Computed values

Task: estimate the r2SCAN meta-GGA result for cubic CaLaMgGa (No. 216).
Answer: Drude plasma frequency 2.96 eV, Fermi velocity vF (rms) 4.83 ×10⁵ m/s and electrical resistivity times electron MFP 28.9 ×10⁻¹⁶ Ω m²

Q: What does r2SCAN meta-GGA give for tetragonal V5RhPd4 (No. 123)?
A: The Drude plasma frequency is 3.73 eV, the Fermi velocity vF (rms) is 3.13 ×10⁵ m/s, the electrical resistivity times electron MFP is 12.1 ×10⁻¹⁶ Ω m², the smallest intraband plasma frequency is 3.12 eV, the Drude plasma energy (maximum over directions) is 4.01 eV and the ρλ product along the best axis is 10.3 ×10⁻¹⁶ Ω m².

Task: estimate the r2SCAN meta-GGA result for SrPdZn2Sn (Imm2).
Answer: Drude plasma frequency 4.80 eV, Fermi velocity vF (rms) 7.30 ×10⁵ m/s, electrical resistivity times electron MFP 17.1 ×10⁻¹⁶ Ω m², smallest intraband plasma frequency 4.56 eV, Drude plasma energy (maximum over directions) 4.94 eV and ρλ product along the best axis 15.6 ×10⁻¹⁶ Ω m²

Q: What does r2SCAN meta-GGA give for orthorhombic Mg8Pt2Ag (No. 44)?
A: The Drude plasma frequency is 5.74 eV, the Fermi velocity vF (rms) is 8.36 ×10⁵ m/s, the electrical resistivity times electron MFP is 13.1 ×10⁻¹⁶ Ω m², the smallest intraband plasma frequency is 5.18 eV, the Drude plasma energy (maximum over directions) is 6.24 eV and the ρλ product along the best axis is 11.4 ×10⁻¹⁶ Ω m².

Q: What does r2SCAN meta-GGA give for hexagonal Ca3RuN3 (No. 176)?
A: The Drude plasma frequency is 0.61 eV, the Fermi velocity vF (rms) is 1.26 ×10⁵ m/s, the electrical resistivity times electron MFP is 187 ×10⁻¹⁶ Ω m², the smallest intraband plasma frequency is 0.41 eV, the Drude plasma energy (maximum over directions) is 0.88 eV and the ρλ product along the best axis is 95.9 ×10⁻¹⁶ Ω m².

Task: estimate the r²SCAN+rVV10 result for rhombohedral Y4TeS2 (No. 166).
Answer: Drude plasma frequency 1.65 eV, Fermi velocity vF (rms) 2.83 ×10⁵ m/s, electrical resistivity times electron MFP 55.9 ×10⁻¹⁶ Ω m², smallest intraband plasma frequency 1.01 eV, Drude plasma energy (maximum over directions) 1.89 eV and ρλ product along the best axis 42.6 ×10⁻¹⁶ Ω m²

Q: What does r2SCAN meta-GGA give for tetragonal Nb5MoRu2 (No. 139)?
A: The Drude plasma frequency is 5.10 eV, the Fermi velocity vF (rms) is 5.33 ×10⁵ m/s, the electrical resistivity times electron MFP is 11.5 ×10⁻¹⁶ Ω m², the smallest intraband plasma frequency is 5.07 eV, the Drude plasma energy (maximum over directions) is 5.17 eV and the ρλ product along the best axis is 11.2 ×10⁻¹⁶ Ω m².

Q: What does r2SCAN meta-GGA give for GdNi2As2 (I4/mmm)?
A: The Drude plasma frequency is 3.91 eV, the Fermi velocity vF (rms) is 5.20 ×10⁵ m/s, the electrical resistivity times electron MFP is 17.2 ×10⁻¹⁶ Ω m², the smallest intraband plasma frequency is 3.81 eV, the Drude plasma energy (maximum over directions) is 4.11 eV and the ρλ product along the best axis is 15.2 ×10⁻¹⁶ Ω m².

Q: What does r2SCAN meta-GGA give for orthorhombic Cu2Au3Al2 (No. 71)?
A: The Drude plasma frequency is 6.57 eV, the Fermi velocity vF (rms) is 11.1 ×10⁵ m/s, the electrical resistivity times electron MFP is 13.7 ×10⁻¹⁶ Ω m², the smallest intraband plasma frequency is 6.19 eV, the Drude plasma energy (maximum over directions) is 7.16 eV and the ρλ product along the best axis is 12.1 ×10⁻¹⁶ Ω m².

Q: What does r2SCAN meta-GGA give for hexagonal Er5Ga3 (No. 193)?
A: The Drude plasma frequency is 1.77 eV, the Fermi velocity vF (rms) is 1.76 ×10⁵ m/s, the electrical resistivity times electron MFP is 31.9 ×10⁻¹⁶ Ω m², the smallest intraband plasma frequency is 1.52 eV, the Drude plasma energy (maximum over directions) is 2.18 eV and the ρλ product along the best axis is 21.4 ×10⁻¹⁶ Ω m².

Q: What does r2SCAN meta-GGA give for hexagonal CoRu7 (No. 187)?
A: The Drude plasma frequency is 4.81 eV, the Fermi velocity vF (rms) is 3.43 ×10⁵ m/s, the electrical resistivity times electron MFP is 7.87 ×10⁻¹⁶ Ω m², the smallest intraband plasma frequency is 4.75 eV, the Drude plasma energy (maximum over directions) is 4.94 eV and the ρλ product along the best axis is 7.01 ×10⁻¹⁶ Ω m².

Task: estimate the r²SCAN+rVV10 result for tetragonal Ba2Pd3SnSb4 (No. 115).
Answer: Drude plasma frequency 3.12 eV, Fermi velocity vF (rms) 5.55 ×10⁵ m/s, electrical resistivity times electron MFP 30.2 ×10⁻¹⁶ Ω m², smallest intraband plasma frequency 1.50 eV, Drude plasma energy (maximum over directions) 3.67 eV and ρλ product along the best axis 22.4 ×10⁻¹⁶ Ω m²

Q: What does r2SCAN meta-GGA give for IrPtZnGa (Pmmm)?
A: The Drude plasma frequency is 5.65 eV, the Fermi velocity vF (rms) is 8.19 ×10⁵ m/s, the electrical resistivity times electron MFP is 13.6 ×10⁻¹⁶ Ω m², the smallest intraband plasma frequency is 4.43 eV, the Drude plasma energy (maximum over directions) is 6.84 eV and the ρλ product along the best axis is 8.95 ×10⁻¹⁶ Ω m².

Q: What does r2SCAN meta-GGA give for Y4ZnAl12 (Im-3m)?
A: The Drude plasma frequency is 4.13 eV, the Fermi velocity vF (rms) is 5.66 ×10⁵ m/s and the electrical resistivity times electron MFP is 17.6 ×10⁻¹⁶ Ω m².

Task: estimate the r2SCAN meta-GGA result for CuCoTe4 (C2/m).
Answer: Drude plasma frequency 3.75 eV, Fermi velocity vF (rms) 5.85 ×10⁵ m/s, electrical resistivity times electron MFP 22.1 ×10⁻¹⁶ Ω m², smallest intraband plasma frequency 2.46 eV, Drude plasma energy (maximum over directions) 4.38 eV and ρλ product along the best axis 17.1 ×10⁻¹⁶ Ω m²

Q: What does r2SCAN meta-GGA give for monoclinic Ag7S2F2 (No. 12)?
A: The Drude plasma frequency is 2.26 eV, the Fermi velocity vF (rms) is 6.29 ×10⁵ m/s, the electrical resistivity times electron MFP is 61.4 ×10⁻¹⁶ Ω m², the smallest intraband plasma frequency is 1.06 eV, the Drude plasma energy (maximum over directions) is 3.59 eV and the ρλ product along the best axis is 24.7 ×10⁻¹⁶ Ω m².

Q: What does r2SCAN meta-GGA give for tetragonal BaAuGa2Ge (No. 99)?
A: The Drude plasma frequency is 4.32 eV, the Fermi velocity vF (rms) is 7.00 ×10⁵ m/s, the electrical resistivity times electron MFP is 19.4 ×10⁻¹⁶ Ω m², the smallest intraband plasma frequency is 3.00 eV, the Drude plasma energy (maximum over directions) is 4.85 eV and the ρλ product along the best axis is 15.3 ×10⁻¹⁶ Ω m².

Task: estimate the r2SCAN meta-GGA result for Cu2RhGa (F-43m).
Answer: Drude plasma frequency 7.04 eV, Fermi velocity vF (rms) 7.30 ×10⁵ m/s and electrical resistivity times electron MFP 7.93 ×10⁻¹⁶ Ω m²

Task: estimate the r2SCAN meta-GGA result for monoclinic Sr2ScTiO6 (No. 12).
Answer: Drude plasma frequency 2.00 eV, Fermi velocity vF (rms) 2.31 ×10⁵ m/s, electrical resistivity times electron MFP 29.5 ×10⁻¹⁶ Ω m², smallest intraband plasma frequency 1.96 eV, Drude plasma energy (maximum over directions) 2.03 eV and ρλ product along the best axis 29.3 ×10⁻¹⁶ Ω m²

Task: estimate the r2SCAN meta-GGA result for ScMoMn (Imma).
Answer: Drude plasma frequency 2.69 eV, Fermi velocity vF (rms) 2.58 ×10⁵ m/s, electrical resistivity times electron MFP 19.6 ×10⁻¹⁶ Ω m², smallest intraband plasma frequency 1.97 eV, Drude plasma energy (maximum over directions) 3.64 eV and ρλ product along the best axis 11.9 ×10⁻¹⁶ Ω m²

Q: What does r2SCAN meta-GGA give for tetragonal SrCoPdGe2 (No. 119)?
A: The Drude plasma frequency is 3.22 eV, the Fermi velocity vF (rms) is 4.53 ×10⁵ m/s, the electrical resistivity times electron MFP is 22.4 ×10⁻¹⁶ Ω m², the smallest intraband plasma frequency is 3.05 eV, the Drude plasma energy (maximum over directions) is 3.30 eV and the ρλ product along the best axis is 21.1 ×10⁻¹⁶ Ω m².

Q: What does r2SCAN meta-GGA give for hexagonal CrIr3 (No. 194)?
A: The Drude plasma frequency is 6.32 eV, the Fermi velocity vF (rms) is 5.78 ×10⁵ m/s, the electrical resistivity times electron MFP is 7.49 ×10⁻¹⁶ Ω m², the smallest intraband plasma frequency is 5.99 eV, the Drude plasma energy (maximum over directions) is 6.95 eV and the ρλ product along the best axis is 6.08 ×10⁻¹⁶ Ω m².

Q: What does r2SCAN meta-GGA give for tetragonal SrPt2AlSi (No. 129)?
A: The Drude plasma frequency is 4.91 eV, the Fermi velocity vF (rms) is 5.56 ×10⁵ m/s, the electrical resistivity times electron MFP is 11.9 ×10⁻¹⁶ Ω m², the smallest intraband plasma frequency is 3.81 eV, the Drude plasma energy (maximum over directions) is 5.37 eV and the ρλ product along the best axis is 9.82 ×10⁻¹⁶ Ω m².

Task: estimate the r2SCAN meta-GGA result for rhombohedral Ni2Zn3 (No. 166).
Answer: Drude plasma frequency 5.55 eV, Fermi velocity vF (rms) 6.90 ×10⁵ m/s, electrical resistivity times electron MFP 11.4 ×10⁻¹⁶ Ω m², smallest intraband plasma frequency 4.40 eV, Drude plasma energy (maximum over directions) 6.04 eV and ρλ product along the best axis 9.93 ×10⁻¹⁶ Ω m²

Q: What does r2SCAN meta-GGA give for hexagonal Pd6GaSn2 (No. 189)?
A: The Drude plasma frequency is 5.63 eV, the Fermi velocity vF (rms) is 7.89 ×10⁵ m/s, the electrical resistivity times electron MFP is 12.6 ×10⁻¹⁶ Ω m², the smallest intraband plasma frequency is 5.57 eV, the Drude plasma energy (maximum over directions) is 5.76 eV and the ρλ product along the best axis is 11.3 ×10⁻¹⁶ Ω m².

Task: estimate the r2SCAN meta-GGA result for Ba4YBi3O12 (Im-3m).
Answer: Drude plasma frequency 1.78 eV, Fermi velocity vF (rms) 3.25 ×10⁵ m/s and electrical resistivity times electron MFP 53.5 ×10⁻¹⁶ Ω m²

Q: What does r2SCAN meta-GGA give for orthorhombic VMo15 (No. 65)?
A: The Drude plasma frequency is 7.85 eV, the Fermi velocity vF (rms) is 8.41 ×10⁵ m/s, the electrical resistivity times electron MFP is 7.12 ×10⁻¹⁶ Ω m², the smallest intraband plasma frequency is 7.63 eV, the Drude plasma energy (maximum over directions) is 8.01 eV and the ρλ product along the best axis is 6.87 ×10⁻¹⁶ Ω m².

Task: estimate the r2SCAN meta-GGA result for L12 HoAl3.
Answer: Drude plasma frequency 6.17 eV, Fermi velocity vF (rms) 10.2 ×10⁵ m/s and electrical resistivity times electron MFP 14.0 ×10⁻¹⁶ Ω m²

Task: estimate the r2SCAN meta-GGA result for orthorhombic Au8In2Ge (No. 71).
Answer: Drude plasma frequency 5.21 eV, Fermi velocity vF (rms) 7.95 ×10⁵ m/s, electrical resistivity times electron MFP 15.3 ×10⁻¹⁶ Ω m², smallest intraband plasma frequency 4.50 eV, Drude plasma energy (maximum over directions) 6.16 eV and ρλ product along the best axis 11.3 ×10⁻¹⁶ Ω m²

Q: What does r2SCAN meta-GGA give for orthorhombic ScRuPtAl (No. 47)?
A: The Drude plasma frequency is 3.24 eV, the Fermi velocity vF (rms) is 5.83 ×10⁵ m/s, the electrical resistivity times electron MFP is 29.7 ×10⁻¹⁶ Ω m², the smallest intraband plasma frequency is 2.82 eV, the Drude plasma energy (maximum over directions) is 3.67 eV and the ρλ product along the best axis is 25.8 ×10⁻¹⁶ Ω m².

Q: What does r2SCAN meta-GGA give for orthorhombic Ca3NiZn2 (No. 62)?
A: The Drude plasma frequency is 2.81 eV, the Fermi velocity vF (rms) is 3.35 ×10⁵ m/s, the electrical resistivity times electron MFP is 22.9 ×10⁻¹⁶ Ω m², the smallest intraband plasma frequency is 2.25 eV, the Drude plasma energy (maximum over directions) is 3.63 eV and the ρλ product along the best axis is 15.5 ×10⁻¹⁶ Ω m².

Q: What does r2SCAN meta-GGA give for B2 YbIr?
A: The Drude plasma frequency is 5.35 eV, the Fermi velocity vF (rms) is 3.24 ×10⁵ m/s, the electrical resistivity times electron MFP is 9.53 ×10⁻¹⁶ Ω m² and the transport spin polarization Pt is 51 %.